| Formula | Space group | Method | Remark | Bulk over shear modulus | Longitudinal sound speed [km/s] | Transverse sound speed [km/s] | Mean sound speed [km/s] | Debye temperature [K] | Minimum lattice thermal conductivity [W/(m K)] |
|---|---|---|---|---|---|---|---|---|---|
| Ba2In2Sn2As | C2/m, no. 12 | DFT (r2SCAN) | metallic, and in good metals electrons carry most of the heat | 2.01 | 2.86 | 1.56 | 1.74 | 162 | 0.32 |
| Mg2Ni3Zn | R-3m, no. 166 | DFT (r2SCAN) | metallic, and in good metals electrons carry most of the heat | 2.32 | 5.68 | 2.97 | 3.32 | 416 | 1.1 |
| C18H20N4O4 | P1, no. 1 | r²SCAN+rVV10 | - | 2.57 | 4.06 | 2.06 | 2.31 | 333 | 1.1 |
| La3ZnAlSe7 | P6_3, no. 173 | r²SCAN+rVV10 | - | 2.09 | 3.93 | 2.12 | 2.37 | 238 | 0.52 |
| Pd6CuSn | P4/mmm | DFT (r2SCAN) | metallic, and in good metals electrons carry most of the heat | 4.46 | 4.44 | 1.85 | 2.09 | 252 | 0.74 |
| HfPd5Ge | P4/mmm, no. 123 | DFT (r2SCAN) | metallic, and in good metals electrons carry most of the heat | 2.61 | 4.79 | 2.41 | 2.71 | 320 | 0.84 |
| TaVW6 | Cmmm, no. 65 | DFT (r2SCAN) | metallic, and in good metals electrons carry most of the heat | 2.25 | 5.13 | 2.71 | 3.03 | 359 | 0.93 |
| BaSm2O4 | Pnma, no. 62 | DFT (r2SCAN) | - | 2.02 | 5.10 | 2.78 | 3.10 | 363 | 0.91 |
| Mg7Pd2In2 | Immm, no. 71 | DFT (r2SCAN) | metallic, and in good metals electrons carry most of the heat | 2.21 | 4.55 | 2.42 | 2.70 | 296 | 0.71 |
| Rb2Cd(SeO3)2 | R-3m | DFT (r2SCAN) | - | 2.19 | 4.09 | 2.18 | 2.43 | 281 | 0.71 |
| BaAu2Ge2 | P4/nmm, no. 129 | DFT (r2SCAN) | metallic, and in good metals electrons carry most of the heat | 2.40 | 3.42 | 1.77 | 1.98 | 208 | 0.48 |
| BaHBr | P4/nmm, no. 129 | r²SCAN+rVV10 | - | 1.85 | 3.51 | 1.97 | 2.19 | 223 | 0.49 |
| PrGa2 | P6/mmm, no. 191 | DFT (r2SCAN) | metallic, and in good metals electrons carry most of the heat | 1.25 | 4.83 | 3.01 | 3.31 | 347 | 0.75 |
| SrLaAg3 | Cmcm, no. 63 | DFT (r2SCAN) | metallic, and in good metals electrons carry most of the heat | 2.78 | 3.18 | 1.57 | 1.76 | 173 | 0.38 |
| Y3MgCuAu2In2 | Amm2, no. 38 | DFT (r2SCAN) | metallic, and in good metals electrons carry most of the heat | 2.53 | 3.97 | 2.02 | 2.26 | 240 | 0.57 |
| L12 Pd3Pb | - | DFT (r2SCAN) | metallic, and in good metals electrons carry most of the heat | 2.93 | 4.05 | 1.96 | 2.20 | 256 | 0.67 |